Within r2SCAN+rVV10, lead sulfide (No. 198) is found to have a unit cell volume (Z = 4) of 238.9 Å³ and a volume per atom of 29.86 Å³. Within r2SCAN, CoPt2Cu (No. 123) is found to have a volume of the conventional unit cell (Z = 1) of 53.57 Å³ and a volume per atom of 13.39 Å³. Y12Pd6In (No. 204) was studied in r2SCAN, where its unit cell volume (Z = 2) equals 992.2 Å³. Within r2SCAN, NaCaP (No. 62) is found to have a unit cell volume (Z = 4) of 272.4 Å³. NaCl-type zirconium monoarsenide was studied in PBE, where its unit cell volume (Z = 4) equals 163.4 Å³. MoCuAl4 (I4/mmm) was studied in LDA, where its unit cell volume (Z = 2) equals 202.6 Å³. LiTi2As3 (No. 115) was studied in PBEsol, where its unit cell volume equals 95.01 Å³, its number of formula units Z equals 1 and its volume per atom equals 15.84 Å³. Within HSE06, HMgOF (Pmn21) is found to have a unit-cell volume (8 atoms) of 70.04 Å³. Within r2SCAN+D3(BJ), Ga2TeSe (No. 187) is found to have a volume of the unit cell (8 atoms) of 219.6 Å³. Within r2SCAN, Mn3As2 (P-3m1) is found to have a unit cell volume of 92.95 Å³ and a number of atoms in the cell of 5. Within PBEsol, V5Fe (Cmmm) is found to have a conventional cell volume (Z = 2) of 147.1 Å³. Cr2P5O15 (No. 13) was studied in r2SCAN+U, where its cell volume (44 atoms) equals 540.8 Å³. KCeNpS4 (Imma) was studied in r2SCAN+rVV10, where its cell volume V (28 atoms) equals 854.3 Å³. Within vdW-DF3-opt2, Zr2Co2Cu (Immm) is found to have a unit-cell volume of 150.7 Å³ and a number of formula units Z of 2. MoOs2Ir (No. 63) was studied in PBE, where its volume of the conventional unit cell (Z = 4) equals 233.8 Å³. Within r2SCAN, Zr3Ti3Mn2CoPd3 (No. 35) is found to have a volume of the unit cell of 375.2 Å³, a number of atoms in the cell of 24 and a volume per atom of 15.63 Å³.